Computed values

With r²SCAN+rVV10, we obtain for Cs2 H4 Mg1 in #62 a density of 3.10 g/cm³, an energy above competing phases of 13 meV/atom and a cohesive energy of 2.17 eV/atom.